1. lithium terbium tetraphosphate in C2/c: DFT (r2SCAN) volume of the unit cell 885.6 Å³, number of formula units Z 4
2. Mg2AgZn3 in P63/mmc: DFT (r2SCAN) unit cell volume (12 atoms) 199.7 Å³, volume per atom 16.64 Å³
3. La3Bi2Se in Immm: DFT (r2SCAN) volume of the unit cell 409.6 Å³, number of formula units Z 2
4. Pt3Ga2Bi in Cmcm: DFT (r2SCAN) volume of the conventional unit cell 449.3 Å³, number of formula units Z 4, volume per atom 18.72 Å³
5. LuSnO2 in C2/m: DFT (r2SCAN) volume of the conventional unit cell 132.5 Å³, number of formula units Z 2, volume per atom 16.56 Å³
6. lithium borocarbide in F-43m: hybrid DFT (HSE06) unit cell volume (12 atoms) 74.04 Å³
7. Li2Ge2Se3 in C2/m: DFT (PBEsol) unit cell volume 325.2 Å³, number of atoms in the cell 14, volume per atom 23.23 Å³
8. ScHfS in P4/nmm: DFT (PBEsol) unit-cell volume 115.4 Å³, number of formula units Z 2
9. Ge2Te3 in P-31m: DFT (LDA) unit-cell volume (Z = 2) 277.9 Å³, volume per atom 27.79 Å³
10. WNi3In2 in P4/mmm: TPSS unit cell volume 85.99 Å³, number of formula units Z 1
11. Ti4MoC4N in R-3m: DFT (r2SCAN) unit cell volume (hexagonal axes) 300.3 Å³, number of formula units Z 3, volume per atom 10.01 Å³
12. ScInN2 in R-3m: PET-MAD-S 1.6 (machine-learned potential) volume of the conventional unit cell (hexagonal axes) 142.8 Å³, number of atoms in the cell 12, volume per atom 11.90 Å³
13. BTiN2Cl in I-4m2: DFT (PBEsol) unit cell volume 118.2 Å³, number of formula units Z 2, volume per atom 11.82 Å³
14. YGa2 in P6/mmm: DFT (PBEsol) conventional cell volume 60.63 Å³, number of atoms in the cell 3, volume per atom 20.21 Å³
15. Sr5CaAl4 in P4/mmm: PET-OMat-S (machine-learned potential) volume of the conventional unit cell 343.1 Å³, number of atoms in the cell 10
16. Pb2Ge3O8 in C2/m: SevenNet-l3i5 (machine-learned potential) volume of the unit cell 372.2 Å³, number of formula units Z 2
17. Sn2S3Se in Pm: rev-vdW-DF2 unit-cell volume 145.1 Å³, number of atoms in the cell 6, volume per atom 24.19 Å³
18. NaLaZr2O6 in Cmmm: MACE-MPA-0 (machine-learned potential) unit cell volume (Z = 2) 278.8 Å³, volume per atom 13.94 Å³
19. CdHg3ZnTe5 in R3m: DFT (LDA) cell volume V (hexagonal axes) 973.0 Å³, number of formula units Z 3, volume per atom 32.43 Å³
20. palladium diarsenide in Pnnm: r2SCAN+rVV10 unit-cell volume (Z = 2) 112.1 Å³
21. PtTi in R-3m: EAM (force field) unit cell volume (hexagonal axes, 6 atoms) 96.05 Å³
22. Ta5Sn2Si in I4/mcm: DFT (r2SCAN) unit cell volume (Z = 4) 570.9 Å³
23. cesium hexaiodostannate double perovskite: DFT (PBE) unit cell volume (Z = 4) 1747 Å³
24. HfTi3Ge2 in Fmm2: DFT (r2SCAN) conventional cell volume 407.1 Å³, number of atoms in the cell 24
25. CaAuP in Cmcm: PET-OMat-S (machine-learned potential) cell volume V (Z = 4) 254.3 Å³, volume per atom 21.19 Å³
26. Na2Ti2As2O in I4/mmm: DFT (r2SCAN) volume of the unit cell (14 atoms) 251.4 Å³
27. Ta2O5 in Pmmn: PET-OMat-S+D3(BJ) (machine-learned potential) (remark: doubtful) unit cell volume (14 atoms) 196.0 Å³
28. Rb2SrPbF6 in P21/c: r2SCAN+U volume of the unit cell 409.2 Å³, number of atoms in the cell 20
29. rock-salt GaTe in Fm-3m: HISS unit cell volume (Z = 4) 197.9 Å³
30. HfWMn4 in F-43m: DFT (r2SCAN) cell volume 309.4 Å³, number of formula units Z 4
31. BaCaBiF in P4/nmm: PBEsol+D3 unit cell volume 229.2 Å³, number of formula units Z 2
32. BAl4AsSb4 in Imm2: DFT (PBEsol) unit cell volume (Z = 2) 512.1 Å³